When Hg4OF6 [P63mc] is calculated with r2SCAN, the k²_max (thickness-shear mode) is 4.0 %, the largest effective transverse piezoelectric coefficient of a clamped film is 0.47 C/m2 and the largest piezoelectric energy harvesting (PEH) figure of merit is 1.5 GPa.